Calculated properties

With r²SCAN, we obtain for L11 PdPt a mean atoms-in-molecules (AIM) basin volume for Pd of 14.1 Å³ and a mean atoms-in-molecules (AIM) basin volume for Pt of 16.0 Å³. With r²SCAN, we obtain for TiFeIr4Zn2 in P4/mmm a mean atoms-in-molecules (AIM) basin volume for Ti of 8.3 Å³, a mean atoms-in-molecules (AIM) basin volume for Fe of 9.3 Å³, a mean atoms-in-molecules (AIM) basin volume for Ir of 18.2 Å³ and a mean atoms-in-molecules (AIM) basin volume for Zn of 9.7 Å³.